Ti6SiSb2 (P-62m) was studied in DFT-r2SCAN, where its lightness (L*) equals 74, its CIELAB a* equals 7, its b* value equals 5 and its chroma (C*ab) equals 8.

Within MACE-MPA-0 (machine-learned potential), Si2CGe (Fmm2, No. 42) (-0.8% axial strain in the [001] direction) is found to have a min. optical phonon freq. at Γ (imag. as negative) of 139.3 1/cm.

Within DFT-PBEsol, Pr2CoCu3B4 (C222, No. 21) is found to have an enthalpy of formation of -0.10 eV atom⁻¹.

Within r2SCAN+rVV10, CuV4Te8 (F-43m, No. 216) is found to have a C11 of 90.1 GPa, a C12 of 38.1 GPa and a C44 of 25.4 GPa.

Within optB88-vdW, ScGaAl2N4 (Cmmm, No. 65) (+1.5% axial strain in the [100] direction) is found to have a calculated lowest direct bandgap of 2.304 eV.

Within r2SCAN+D4, Mg2SiTe2Se2 (Fmm2, No. 42) is found to have a hole effective mass (harmonic mean over directions) of 0.802 mₑ, a largest normal-mode wavenumber at the simulation cell's Brillouin-zone center of 414.3 1/cm and a mixing enthalpy with respect to I-42m Mg2SiSe4 and I-42m Mg2SiTe4 of 8.396 meV/atom.

Within DFT-r2SCAN, InV4Se8 (R-3m, No. 166) is found to have a D(EF) of 0.40 per eV per atom.

A missing fluorine atom in elpasolite Cs2NaScF6 (Fm-3m, No. 225) was studied in r2SCAN with HSE06 band edges, where its photoluminescence linewidth at 300 K for recombination of a valence-band hole with the defect in charge state 0 equals 0.70 eV.

cubic BaSnO3 (100) covered by cubic LiBr (100) was studied in r2SCAN+rVV10 with HSE06 band edges, where its VBO (LiBr relative to BaSnO3) equals 0.901 eV and its CBO (LiBr relative to BaSnO3) equals 4.45 eV.

Within DFT-r2SCAN, Pt6Bi2As (C2/m, No. 12) is found to have an enthalpy of formation of -0.11 eV atom⁻¹.

Within r2SCAN+rVV10, CeAcN2I (P21/m, No. 11) is found to have a magnitude of CQ(I) of 90.4 MHz and a position of the highest-frequency peak in the iodine NQR spectrum of 24.2 MHz.

InAl5AsSb5 (P3m1, No. 156) was studied in HISS, where its calculated energy band gap equals 1.50 eV.

KYCu2Sb2 (P-3m1, No. 164) was studied in r2SCAN+rVV10, where its cell volume per atom equals 25.1 A^3/atom.

BeMn3S4 (Cm, No. 8) was studied in HSEsol, where its average electron effective mass equals 1.34 mₑ.

Sc2Rh5SiB2 (P4/mbm, No. 127) was studied in DFT-r2SCAN, where its C_abs/V of a small sphere in water (400–700 nm) equals 13 μm²/μm³ and its C_abs/V of a small sphere in water (700–1350 nm) equals 5.5 μm²/μm³.

Within DFT-r2SCAN, Sc3Co8In (P3m1, No. 156) is found to have a logarithmic volume derivative of the magnetic moment of 0.98 and a bulk modulus B of 134 GPa.

Mg2ZnI6 (C2/m) was studied in PET-OMat-S+D3(BJ) (machine-learned potential), where its incompressibility equals 18 GPa.

Within DFT-r2SCAN, Zn2GeSiAs4 (I-42m, No. 121) is found to have a per-axis rms displacement of Zn atoms from equilibrium at 298 K of 0.102 Å, a per-axis rms displacement of Ge atoms from equilibrium at 298 K of 0.086 Å, a per-axis rms displacement of Si atoms from equilibrium at 298 K of 0.085 Å and a per-axis rms displacement of As atoms from equilibrium at 298 K of 0.086 Å.

Within r2SCAN+rVV10, Y6CoTe5 (C2/m) is found to have a density of 5.95 g cm⁻³.

Mg5In3N4 (P-3m1, No. 164) (spin-paired calculation) was studied in DFT-r2SCAN, where its cell volume per atom equals 15.5 A^3/atom.

Co3Si (P63/mmc) (+1.2% uniaxial strain along [0001]) was studied in HISS, where its D(E) averaged from about 0.2 eV below to about 0.2 eV above EF equals 0.439 states/eV per atom, its E(ε) − E(0) equals 2.174 meV/atom and its uniaxial normal stress (compression negative) equals 6.082 GPa.

Within DFT-r2SCAN, Bi2O(PO4) (C2/c) is found to have a phonon free energy at 50 K of 70 meV/atom, a phonon free energy at 100 K of 66 meV/atom, a phonon free energy at 200 K of 52 meV/atom, a phonon free energy at 298 K of 30 meV/atom, a phonon free energy at 600 K of -73 meV/atom and a phonon free energy at 1000 K of -263 meV/atom.

HfZr2Ag (P4/mmm, No. 123) was studied in DFT-r2SCAN, where its nearest-neighbour bond length d(Zr–Ag) equals 3.04 Å and its nearest-neighbour bond length d(Hf–Zr) equals 3.13 Å.

Nb3WMo4 (P4/mmm, No. 123) was studied in DFT-r2SCAN, where its density of states at the Fermi energy including spin-orbit interaction equals 0.52 per eV per atom.